Computed values

crystal & symmetry & method & result \\
\hline
triclinic NiSiO$_4$ & P1 & r²SCAN+U & unit-cell volume 870.5 Å³; number of atoms in the cell 72 \\
tetragonal Ge$_2$C & I$\bar{4}$m2 & GFN1-xTB (tight binding) & unit-cell volume 193.6 Å³; number of formula units Z 4 \\
V3W & Fm-3m & PET-OMat-S (machine-learned potential) & unit-cell volume (16 atoms) 225.5 Å³; volume per atom 14.09 Å³ \\
tetragonal SrAgGa$_3$ & I$\bar{4}$m2 & r2SCAN & unit-cell volume 211.4 Å³; number of atoms in the cell 10 \\
cubic CrAu$_3$ & Pm$\bar{3}$m & PBE & unit-cell volume 69.76 Å³; number of formula units Z 1 \\
trigonal Ca$_3$InGeI$_5$ & P3m1 & optB86b-vdW & unit-cell volume 366.4 Å³; number of formula units Z 1 \\
orthorhombic Sc$_2$AlP & Cmcm & r2SCAN & unit-cell volume 319.0 Å³; number of formula units Z 4 \\
triclinic Pt$_2$Te$_2$Se$_3$S$_5$ & P1 & r²SCAN+rVV10 & unit-cell volume 275.1 Å³; number of formula units Z 1 \\
PdPtSe2 & Pmmm & r2SCAN & unit-cell volume (4 atoms) 87.12 Å³; volume per atom 21.78 Å³ \\
Hf3Zr3RuBi2 & P-62m & LDA & unit-cell volume (Z = 1) 190.7 Å³ \\
rhombohedral Rh$_4$Fe & R$\bar{3}$m & PBEsol & unit-cell volume (hexagonal axes) 196.9 Å³; number of formula units Z 3 \\
orthorhombic VNb$_2$WSe$_8$ & Pmm2 & HSE06+D3(BJ) & unit-cell volume (12 atoms) 238.2 Å³ \\
tetragonal hafnium titanate & I4$_1$/amd & LDA & unit-cell volume (24 atoms) 231.1 Å³ \\
InBiCl6 & P312 & SevenNet-0+D3(BJ) (machine-learned potential) & unit-cell volume (Z = 1) 234.0 Å³ \\
orthorhombic Ti$_2$W$_2$CrMoCo$_{10}$ & Imm2 & SevenNet-l3i5 (machine-learned potential) & unit-cell volume (Z = 2) 384.8 Å³ \\
tetragonal Ga$_4$As$_2$BiP & I$\bar{4}$ & AM05 & unit-cell volume 393.1 Å³; number of atoms in the cell 16; volume per atom 24.57 Å³ \\
Gd2OsB6 & Pmma & PBE & unit-cell volume 197.5 Å³; number of atoms in the cell 18; volume per atom 10.97 Å³ \\
BaTeF6 & C2/m & r2SCAN & unit-cell volume 406.1 Å³; number of formula units Z 2 \\
Sc₃AgN & No. 221 & r2SCAN & unit-cell volume (5 atoms) 86.40 Å³; volume per atom 17.28 Å³ \\
InBAl2N4 & Pmm2 & PET-MAD-S 1.6 (machine-learned potential) & unit-cell volume 84.51 Å³; number of formula units Z 1 \\
chalcopyrite silver gallium telluride & - & rVV10 & unit-cell volume (16 atoms) 513.4 Å³; volume per atom 32.09 Å³ \\
RbCsAuBi & Ama2 & PBEsol & unit-cell volume 646.6 Å³; number of atoms in the cell 16 \\
rhombohedral Mg$_4$SSe$_2$Te & R3m & r²SCAN+SOC & unit-cell volume (hexagonal axes) 649.5 Å³; number of formula units Z 3 \\
tetragonal Sc$_2$AsSb & P4/mmm & r2SCAN & unit-cell volume 92.21 Å³; number of atoms in the cell 4 \\
monoclinic PtI$_2$Br & C2/c & r2SCAN & unit-cell volume (Z = 8) 1067 Å³ \\
ordered chalcopyrite zinc tin phosphide & - & r2SCAN & unit-cell volume 361.0 Å³; number of formula units Z 4 \\
trigonal SrBa$_2$Te$_3$ & P$\bar{3}$m1 & HSE06 & unit-cell volume (Z = 1) 248.9 Å³ \\
monoclinic LiYC$_3$Te$_2$ & P2$_1$/m & r²SCAN+rVV10 & unit-cell volume (28 atoms) 572.3 Å³; volume per atom 20.44 Å³ \\
Sn3(PO4)F3 & R3 & r²SCAN+rVV10 & unit-cell volume (hexagonal axes) 546.5 Å³; number of formula units Z 3 \\
rhombohedral MgZnTe$_2$ & R3m & PBEsol & unit-cell volume (hexagonal axes, 12 atoms) 367.5 Å³; volume per atom 30.62 Å³ \\
AgMg2F5 & Cmmm & HSE06 & unit-cell volume (Z = 2) 193.8 Å³ \\
triclinic LaBe$_3$H$_9$ & P1 & r2SCAN & unit-cell volume 241.8 Å³; number of atoms in the cell 26 \\